Calculated properties

At the r²SCAN level, Mg3Pt3Ga2 in P6_3/mcm, No. 193 shows an optical reflectivity R at 450 nm of 62 %, an optical reflectivity R at 550 nm of 69 %, an optical reflectivity R at 633 nm of 78 % and an optical reflectivity R at 650 nm of 79 %.

At the r²SCAN level, ZrPtAl in P-62m, No. 189 shows an optical reflectivity R at 450 nm of 55 %, an optical reflectivity R at 550 nm of 52 %, an optical reflectivity R at 633 nm of 54 % and an optical reflectivity R at 650 nm of 54 %.

According to r²SCAN, Sc4NiPt3 in Pmmm, No. 47 has an optical reflectivity R at 450 nm of 23 %, an optical reflectivity R at 550 nm of 48 %, an optical reflectivity R at 633 nm of 56 % and an optical reflectivity R at 650 nm of 58 %.

According to r²SCAN, CrCuAl2 in P4/mmm, No. 123 has an optical reflectivity R at 450 nm of 55 %, an optical reflectivity R at 550 nm of 55 %, an optical reflectivity R at 633 nm of 56 % and an optical reflectivity R at 650 nm of 56 %.

At the r²SCAN level, Zr2GaN in P6_3/mmc, No. 194 shows an optical reflectivity R at 450 nm of 58 %, an optical reflectivity R at 550 nm of 56 %, an optical reflectivity R at 633 nm of 52 % and an optical reflectivity R at 650 nm of 52 %.

At the r²SCAN level, Mg2Ir2Ge in P4/mbm shows an optical reflectivity R at 450 nm of 45 %, an optical reflectivity R at 550 nm of 56 %, an optical reflectivity R at 633 nm of 52 % and an optical reflectivity R at 650 nm of 50 %.

At the r²SCAN level, PdPt4S8 in R-3m shows an optical reflectivity R at 450 nm of 42 %, an optical reflectivity R at 550 nm of 41 %, an optical reflectivity R at 633 nm of 38 % and an optical reflectivity R at 650 nm of 38 %.

According to r²SCAN, ZrTa2 in P6_3/mmc, No. 194 has an optical reflectivity R at 450 nm of 61 %, an optical reflectivity R at 550 nm of 59 %, an optical reflectivity R at 633 nm of 59 % and an optical reflectivity R at 650 nm of 59 %.

At the r²SCAN level, ThCo5 in P6/mmm shows an optical reflectivity R at 450 nm of 60 %, an optical reflectivity R at 550 nm of 65 %, an optical reflectivity R at 633 nm of 62 % and an optical reflectivity R at 650 nm of 62 %.

At the r²SCAN level, MgNi2RhB in P4/mmm, No. 123 shows an optical reflectivity R at 450 nm of 53 %, an optical reflectivity R at 550 nm of 60 %, an optical reflectivity R at 633 nm of 66 % and an optical reflectivity R at 650 nm of 68 %.

At the r²SCAN level, Ba4Hg3In in I4/mmm, No. 139 shows an optical reflectivity R at 450 nm of 66 %, an optical reflectivity R at 550 nm of 62 %, an optical reflectivity R at 633 nm of 63 % and an optical reflectivity R at 650 nm of 63 %.

According to r²SCAN, ZrPd8 in I4/mmm, No. 139 has an optical reflectivity R at 450 nm of 53 %, an optical reflectivity R at 550 nm of 56 %, an optical reflectivity R at 633 nm of 56 % and an optical reflectivity R at 650 nm of 55 %.

At the r²SCAN level, Y5CuAl4 in P4/mmm, No. 123 shows an optical reflectivity R at 450 nm of 56 %, an optical reflectivity R at 550 nm of 58 %, an optical reflectivity R at 633 nm of 59 % and an optical reflectivity R at 650 nm of 58 %.

At the r²SCAN level, BaIr2 in P6/mmm shows an optical reflectivity R at 450 nm of 45 %, an optical reflectivity R at 550 nm of 47 %, an optical reflectivity R at 633 nm of 43 % and an optical reflectivity R at 650 nm of 42 %.

At the r²SCAN level, Sr3Pd8Bi in R3m shows an optical reflectivity R at 450 nm of 48 %, an optical reflectivity R at 550 nm of 51 %, an optical reflectivity R at 633 nm of 54 % and an optical reflectivity R at 650 nm of 55 %.

At the r2SCAN+U level, Sr4FeSnO8 in P4/mmm, No. 123 shows an optical reflectivity R at 450 nm of 18 %, an optical reflectivity R at 550 nm of 14 %, an optical reflectivity R at 633 nm of 13 % and an optical reflectivity R at 650 nm of 13 %.